- NiAu2Zn (Fm-3m): mBEEF conventional cell volume 230.2 Å³, number of formula units Z 4, volume per atom 14.39 Å³
- barium selenide (P6<sub>3</sub>/mmc): PET-OMat-S (machine-learned potential) conventional cell volume 147.9 Å³, number of formula units Z 2
- MnAu<sub>5</sub> (Cmmm): GGA-PBEsol conventional cell volume (12 atoms) 199.1 Å³
- BaHOI (P6<sub>3</sub>mc): GGA-PBEsol conventional cell volume 202.2 Å³, number of formula units Z 2, volume per atom 25.28 Å³
- C<sub>20</sub>H<sub>16</sub> (P-1): HSE06+D3 conventional cell volume (72 atoms) 661.4 Å³, volume per atom 9.186 Å³
- B2 cesium chloride: LDA conventional cell volume 62.23 Å³, number of formula units Z 1
- coloradoite (mercuric telluride): Stillinger-Weber (force field) conventional cell volume 269.6 Å³, number of formula units Z 4
- PbCdI4 (P2/m): rev-vdW-DF2 conventional cell volume (Z = 1) 235.3 Å³
- diamond cubic tin: r²SCAN conventional cell volume (8 atoms) 283.2 Å³, volume per atom 35.40 Å³
- InAlN<sub>2</sub> (R-3m): PBEsol+D3(BJ) conventional cell volume (hexagonal axes) 122.6 Å³, number of formula units Z 3
- MgRuCuSn (F-43m): GGA-PBEsol conventional cell volume (16 atoms) 246.9 Å³
- AlB3N4 (P-6m2): rev-vdW-DF2 conventional cell volume 85.82 Å³, number of atoms in the cell 8
- ZrAuZn<sub>2</sub> (F-43m): GGA-PBEsol conventional cell volume 265.2 Å³, number of atoms in the cell 16, volume per atom 16.57 Å³
- SrRh<sub>2</sub>GaSi (P4/nmm): r²SCAN conventional cell volume (10 atoms) 180.4 Å³
- BiInO<sub>4</sub> (Cmmm): r²SCAN+rVV10 conventional cell volume (Z = 2) 159.1 Å³, volume per atom 13.26 Å³
- Ag<sub>5</sub>NiSn<sub>2</sub> (R3m): HSE conventional cell volume (hexagonal axes, Z = 3) 430.0 Å³
- CaMnF6 (Fm-3m): OFR2 conventional cell volume (32 atoms) 525.0 Å³
- K2LiAlH6 (Fm-3m): r²SCAN conventional cell volume (Z = 4) 470.4 Å³
- Tl2BiU3O12 (R-3m): r²SCAN conventional cell volume (hexagonal axes) 1078 Å³, number of atoms in the cell 54, volume per atom 19.97 Å³
- InGa<sub>3</sub>Al<sub>2</sub>N<sub>6</sub> (Pm): SevenNet-l3i5 (machine-learned potential) conventional cell volume 144.4 Å³, number of formula units Z 1
- BaSr<sub>2</sub>Zn<sub>4</sub> (Immm): HISS conventional cell volume 436.9 Å³, number of atoms in the cell 14
- SnSiMn6Ge4 (P6/mmm): GGA-PBEsol conventional cell volume 178.9 Å³, number of formula units Z 1
- Sr<sub>3</sub>CaO<sub>4</sub> (Cmmm): r²SCAN conventional cell volume 261.3 Å³, number of formula units Z 2
- PbGe3Se3Te (Cm): GGA-PBEsol conventional cell volume (Z = 2) 391.4 Å³